Computed values

| Formula | Symmetry | Theory | Result |
|---|---|---|---|
| Mo$_{2}$WNbSi$_{8}$ | P4/mmm | r2SCAN+SOC | unit-cell volume 164.0 Å³; number of formula units Z 1 |
| BaAu4Bi4 | I4/m | PET-OMat-S (machine-learned potential) | unit-cell volume (Z = 2) 539.7 Å³ |
| Ga2S2Te | I41md | PET-OMat-S (machine-learned potential) | unit-cell volume 540.3 Å³; number of atoms in the cell 20 |
| coloradoite (HgTe) | - | r2SCAN-L | unit-cell volume 290.6 Å³; number of atoms in the cell 8 |
| rock-salt MnO | Fm-3m | r2SCANh | unit-cell volume 86.08 Å³; number of atoms in the cell 8 |
| Pb$_{4}$Ca$_{2}$Te$_{2}$Se$_{3}$S | Pmmm | LAK | unit-cell volume 379.0 Å³; number of formula units Z 1; volume per atom 31.58 Å³ |
| PdAg3H | P4/mmm | r2SCAN | unit-cell volume (Z = 1) 69.30 Å³; volume per atom 13.86 Å³ |
| CaSiP$_{2}$ | I$\bar{4}$2d | r2SCAN | unit-cell volume 346.4 Å³; number of formula units Z 4; volume per atom 21.65 Å³ |
| Ca2InSb | Amm2 | LAK | unit-cell volume (Z = 2) 251.7 Å³ |
| IrScBaO$_{6}$ | P312 | r2SCAN+rVV10 | unit-cell volume 138.3 Å³; number of formula units Z 1 |
| LiCuGaSe3 | Cc | r2SCAN | unit-cell volume (24 atoms) 533.5 Å³ |
| TiMg$_{2}$O$_{2}$N | I4/mmm | r2SCAN+rVV10 | unit-cell volume 112.4 Å³; number of atoms in the cell 12; volume per atom 9.370 Å³ |
| Bi$_{3}$Ga$_{3}$Cd$_{3}$SeS$_{2}$ | Cm | PBEsol | unit-cell volume 688.1 Å³; number of formula units Z 2 |
| H$_{2}$SeCl | P1 | r2SCAN+D3(BJ) | unit-cell volume 156.2 Å³; number of formula units Z 2 |
| Ge$_{2}$Si$_{3}$C$_{3}$Sn$_{2}$ | P3m1 | MACE-MPA-0 (machine-learned potential) | unit-cell volume (10 atoms) 171.4 Å³ |
| InPdHfLi | F$\bar{4}$3m | r2SCAN | unit-cell volume 270.9 Å³; number of formula units Z 4 |
| Ga$_{2}$Al$_{3}$PAs$_{4}$ | Imm2 | HSE06 | unit-cell volume 448.4 Å³; number of formula units Z 2 |
| NbVMo | Imma | r2SCAN | unit-cell volume 193.1 Å³; number of formula units Z 4 |
| HgBa$_{2}$Ge | Fm$\bar{3}$m | LDA | unit-cell volume 502.8 Å³; number of atoms in the cell 16 |
| CuSrTeF | P4/nmm | PBEsol | unit-cell volume 160.4 Å³; number of formula units Z 2; volume per atom 20.05 Å³ |
| Cs2ZrO3 | Cmcm | r2SCAN | unit-cell volume (24 atoms) 522.5 Å³ |
| AgMgCa | Pnma | PBE | unit-cell volume (Z = 4) 303.1 Å³; volume per atom 25.26 Å³ |
| C$_{12}$H$_{16}$N$_{2}$O$_{4}$ | P$\bar{1}$ | r2SCAN+rVV10 | unit-cell volume 579.4 Å³; number of atoms in the cell 68; volume per atom 8.520 Å³ |
| CrCo$_{2}$Ge | P6$_{3}$/mmc | r2SCAN | unit-cell volume (8 atoms) 100.3 Å³ |
| Pb$_{5}$Sn$_{3}$O$_{8}$ | Cm | HSE06 | unit-cell volume (32 atoms) 639.4 Å³; volume per atom 19.98 Å³ |
| Bi$_{2}$YbO$_{4}$I | P4/mmm | PBEsol | unit-cell volume (8 atoms) 142.3 Å³ |
| AlCu | P$\bar{6}$m2 | r2SCAN | unit-cell volume 26.51 Å³; number of formula units Z 1 |
| corundum-type In$_{2}$O$_{3}$ | R$\bar{3}$c | PBE | unit-cell volume (hexagonal axes, 30 atoms) 395.2 Å³ |
| CdSc2HfO6 | P-6m2 | SevenNet-0 (machine-learned potential) | unit-cell volume (10 atoms) 136.2 Å³; volume per atom 13.62 Å³ |
| FeCrB$_{2}$ | Amm2 | MS-B86bl | unit-cell volume (Z = 2) 66.00 Å³ |
| Pd$_{7}$MgSb$_{2}$As$_{2}$ | I4/mmm | r2SCAN | unit-cell volume (Z = 2) 457.2 Å³ |
| BaRa$_{4}$O$_{5}$ | P6$_{3}$/mmc | r2SCAN | unit-cell volume 459.0 Å³; number of formula units Z 2; volume per atom 22.95 Å³ |